First-principles data

Within r2SCAN+rVV10, a (001)-oriented surface of stannite-type CZTS is found to have a surface semilocal EA of 4.52 eV and a surface ionisation potential from a semi-local functional of 4.87 eV. Measurements on Cu2ZnSnS4 (I-4) find a surface ionisation energy of 5.28 eV (single crystal, XPS). A (100)-oriented surface of NaBiTiO$_4$ (P2/c, #13) was studied in r2SCAN+rVV10, where its surface semilocal EA equals 2.44 eV and its surface ionisation potential from a semi-local functional equals 5.30 eV. Within r2SCAN+rVV10, a (110)-oriented surface of KGaTe$_2$ (I$\bar{4}$2d, #122) (remark: about 0.5 eV more on a face of like energy) is found to have a surface semilocal EA of 2.97 eV and a surface ionisation potential from a semi-local functional of 4.73 eV. Within r2SCAN+rVV10, a (001)-oriented surface of red zinc diphosphide is found to have a surface semilocal EA of 3.53 eV and a surface ionisation potential from a semi-local functional of 5.12 eV.